DFT results

- Ga2TeS4 in I4/m: r²SCAN+rVV10 and r²SCAN Fröhlich α (electrons) 0.958, E_b (electron polaron) 31 meV, effective mass of the electron polaron 0.43 mₑ, hole Fröhlich parameter α_h 1.53, E_b (hole polaron) 50 meV, hole-polaron mass m_pol 1.2 mₑ
- Ga2AsP(100) [zincblende (110)]/tetragonal BaTiO3(110) heterointerface: r²SCAN+rVV10 with HSE06 band edges ΔE_v (Ga2AsP relative to BaTiO3) 3.33 eV, ΔE_c (Ga2AsP relative to BaTiO3) 1.80 eV
- Ba2MgO3 in C2/c: r²SCAN maximum phonon frequency 682 cm-1, highest zone-center longitudinal optical phonon frequency 682 cm-1, centroid of the phonon DOS 255 cm-1, T_D derived from the average phonon frequency 489 K, maximum phonon gap 65 cm-1, phonon zero-point energy E_ZP 47.4 meV/atom
- tetragonal VSr2BaO5 in I4/mcm: r²SCAN (remark: the magnetic order is undecided) net magnetic moment μ 0.00 μB per atom
- Li4ZnAlAs3 in Cm: r²SCAN cell volume per atom 17.6 Å^3/atom
- Ti2PSb in P63/mmc, Sn substituting for Sb, 1 in 8: GGA-PBEsol N(E) within ~0.4 eV of E_F 0.538 states/eV per atom
- Ti6Rh7Al16 in Fm-3m, (100) surface, ending in 4 Al over Ti4Rh3: r²SCAN electron work function 3.89 eV
- PdTeIBr in P-1: r²SCAN+rVV10 energy above the hull (EAH) 7 meV/atom, cohesive energy 2.83 eV atom⁻¹, ρ 6.32 g cm⁻³, E_form (SOC) -0.344 eV atom⁻¹
- KMgCo2Cl8 in P-1: HSE calculated energy gap 0.41 eV
- orthorhombic Cu2ZnMg2O5 in Imm2: MACE-MPA-0 (machine-learned potential) cell volume per atom 12.2 Å^3/atom
- monoclinic Lu2O4 in C2/m: HSE calculated energy gap 5.94 eV
- PbGeTeSe in R3m: r²SCAN+rVV10 cell volume per atom 28.3 Å^3/atom
- Cu3Au-type Cu3Pt, cadmium at the platinum position (Cd_Pt), 1 in 8: BEEF-vdW (remark: doubtful) N(E) within ~0.4 eV of E_F 0.321 states/eV per atom
- zincblende tin carbide: r²SCAN transverse wave speed c_T in a polycrystalline solid 3.713 km s⁻¹, Debye temperature from elastic wave velocities 484.4 K
- tetragonal AgPtW in P4/nmm: optB88-vdW cell volume per atom 16.5 Å^3/atom
- rhombohedral AuRb5Sb2 in R-3m: r²SCAN+rVV10 shifted to the HSE06 gap refractive index for 589 nm light polarised normal to the c axis 2.95, index of refraction for c-polarized light (589 nm) 4.60